First-principles data

Crystal & Symmetry & Theory & Remark & Result \\
\hline
Pd$_5$AgSe & P4/mmm & SG4 & - & volume of the unit cell 109.9 Å³; number of atoms in the cell 7 \\
PbS$_2$ & P2$_1$/c & r2SCAN+rVV10 & doubtful & volume of the unit cell (48 atoms) 1227 Å³ \\
Ag$_2$Zn$_2$AlGaSe$_6$ & P1 & BEEF-vdW & - & volume of the unit cell 305.9 Å³; number of formula units Z 1 \\
Sc$_2$Pt$_2$Ga$_3$Al & Cm & r²SCAN & - & volume of the unit cell 271.1 Å³; number of atoms in the cell 16 \\
Sr$_2$Pd$_2$Al & Fdd2 & r²SCAN & - & volume of the unit cell 986.8 Å³; number of atoms in the cell 40 \\
Pt$_3$CuAl$_2$ & P3m1 & PET-MAD-S 1.6 (machine-learned potential) & - & volume of the unit cell 88.21 Å³; number of formula units Z 1; volume per atom 14.70 Å³ \\
AgRuF$_4$ & P2$_1$/c & LAK & - & volume of the unit cell (Z = 2) 163.8 Å³ \\
Lu$_2$Ge$_2$O$_7$ & C2/m & r²SCAN & - & volume of the unit cell 300.6 Å³; number of formula units Z 2 \\